First-principles data

RbCaTmBr$_6$ (P$\bar{3}$1c)
functional: r2SCAN+rVV10
remark: 4f levels left out
energy above hull: 11 meV/atom
density: 3.88 g/cm³

Ba2Mg7F18 (P-1)
functional: DFT-r2SCAN
energy above hull: 0.0 meV/atom
cohesive energy: 5.10 eV/atom
density: 3.98 g/cm³

MgPa$_2$S$_5$ (Pbam)
functional: DFT-r2SCAN
energy above hull: 52 meV/atom
cohesive energy: 5.47 eV/atom
density: 6.56 g/cm³
formation energy with spin-orbit coupling: -1.817 eV/atom

delta-LiAlO$_2$
functional: DFT-r2SCAN
energy above hull: 32 meV/atom
cohesive energy: 5.65 eV/atom
density: 3.53 g/cm³
experimental value: density = 3.51 g/cm³ (δ)